First-principles data

monoclinic CaAs2 (space group No. 12)
functional: SevenNet-0 (machine-learned potential)
ΔE (vs. P21/m phase): 25.02 meV/atom